{"formula": "C7H3AgN2O6", "sg": "P21/c", "case": "(010) surface, ending in O over ON, from the bulk band edges", "xc": "DFT-HSE06", "surface electron affinity [eV]": 4.76}
{"formula": "monoclinic ferrous pyrophosphate", "sg": "P2_1/c, No. 14", "case": "(010) surface plane, 9.8 Å thin film", "xc": "GAM", "surface electron affinity [eV]": 4.27}
{"formula": "monoclinic barium orthosilicate", "sg": "P2_1/m, No. 11", "case": "(010) surface plane, 14.2 Å thin film", "xc": "DFT (LDA)", "surface electron affinity [eV]": 2.08}
{"formula": "cubic silver hexafluorophosphate", "sg": "Fm-3m, No. 225", "case": "(110) surface plane, outermost layer 2 F, subsurface AgPF2, from the bulk band edges", "xc": "DFT-HSE06", "surface electron affinity [eV]": 3.43}
{"formula": "trigonal BaAlSnH", "sg": "P3m1, No. 156", "case": "(11-20) surface plane, 9.1 Å thin film", "xc": "DFT-PBEsol", "surface electron affinity [eV]": 3.49}
{"formula": "tetragonal BaMgBiF", "sg": "P4/nmm, No. 129", "case": "(102) surface plane, outermost layer MgF, subsurface Bi, from the bulk band edges", "xc": "r2SCAN+rVV10", "surface electron affinity [eV]": 2.38}
{"formula": "tetragonal HfZr3O8", "sg": "I-42m, No. 121", "case": "(001) surface plane, outermost layer 2 O, subsurface 2 Zr, from the bulk band edges", "xc": "DFT-HSE06", "surface electron affinity [eV]": 3.10}
{"formula": "monoclinic tellurium trioxide", "sg": "C2/m, No. 12", "case": "sheet, thickness of 3 layers", "xc": "DFT (LDA)", "surface electron affinity [eV]": 6.91}
{"formula": "orthorhombic Rb2Se5", "sg": "P2_12_12_1, No. 19", "case": "(001) surface plane, outermost layer Se, subsurface RbSe, from the bulk band edges", "xc": "DFT-HSE06", "surface electron affinity [eV]": 3.38}
{"formula": "MgSeO3·2H2O", "sg": "P21/c", "case": "(011) surface, ending in OH (out of O2H) over 2 H, O (out of O2H) and O, from the bulk band edges", "xc": "DFT-r2SCAN", "surface electron affinity [eV]": 1.21}
{"formula": "triclinic Ag2Cu(NO3)4", "sg": "P-1, No. 2", "case": "(011) surface plane, outermost layer 2 O, subsurface O, from the bulk band edges", "xc": "DFT-HSE06", "surface electron affinity [eV]": 4.33}
{"formula": "CdHg2ZnS4", "sg": "I-42m", "case": "(100) surface, 14.3 Å film", "xc": "HISS+SOC", "surface electron affinity [eV]": 5.39}
{"formula": "triclinic AgBiFe2O6(O2)", "sg": "P1, No. 1", "case": "(111) surface plane, outermost layer O, subsurface O and FeO, from the bulk band edges", "xc": "DFT-r2SCAN", "surface electron affinity [eV]": 5.52}
{"formula": "TeSe2", "case": "Cl substituting for Se in a sheet, 1 in 24", "xc": "DFT (LDA)", "remark": "doubtful", "electron affinity [eV]": 4.85}
{"formula": "In4Sn3O12", "sg": "P1", "case": "(10-4) surface, ending in O over 4 O, from the bulk band edges", "xc": "DFT-HSE06", "surface electron affinity [eV]": 5.13}
{"formula": "rhombohedral ZrSHCl", "sg": "R3m, No. 160", "case": "sheet, layer number N = 1", "xc": "r2SCAN+D3(BJ)", "remark": "doubtful", "surface electron affinity [eV]": 4.51}
{"formula": "orthorhombic HgCdS2", "sg": "Pmn2_1, No. 31", "case": "(010) surface plane, outermost layer half a layer of HgS, subsurface CdS, from the bulk band edges", "xc": "DFT-HSE06", "surface electron affinity [eV]": 5.59}
{"formula": "orthorhombic BaLa2Cr2TiO9", "sg": "Cmmm, No. 65", "case": "(111) surface plane, outermost layer O (out of BaTiO), subsurface half a layer of O, LaCr (out of LaCrO) and 2 O, from the bulk band edges", "xc": "r2SCAN+U", "surface electron affinity [eV]": 2.89}
{"formula": "trigonal WMo3Se4S4", "sg": "P3m1, No. 156", "case": "(0001) surface plane, outermost layer Se, subsurface Mo, Se, Se, Mo, Se, S and W, from the bulk band edges", "xc": "DFT-HSE06", "surface electron affinity [eV]": 4.54}
{"formula": "monoclinic HgZn2S3", "sg": "P2_1, No. 4", "case": "(110) surface plane, 7.6 Å thin film", "xc": "DFT-r2SCAN", "surface electron affinity [eV]": 4.06}
{"formula": "Ca2V2O7", "sg": "P-1", "case": "(001) surface, ending in O over O and CaO, from the bulk band edges", "xc": "DFT-HSE06", "surface electron affinity [eV]": 3.31}
{"formula": "rhombohedral ScInO3", "sg": "R-3, No. 148", "case": "(0001) surface plane, outermost layer In, subsurface 3 O, from the bulk band edges", "xc": "DFT-HSE06", "surface electron affinity [eV]": 2.20}
{"formula": "monoclinic Hg2ZnTe3", "sg": "Cc, No. 9", "case": "(010) surface plane, outermost layer HgZnTe, subsurface Te, from the bulk band edges", "xc": "r2SCAN+rVV10", "surface electron affinity [eV]": 4.94}
{"formula": "monoclinic Zn3Mo2O9", "sg": "P2_1/m, No. 11", "case": "(010) surface plane, outermost layer half a layer of Zn, subsurface 2 O, from the bulk band edges", "xc": "DFT-r2SCAN", "surface electron affinity [eV]": 3.81}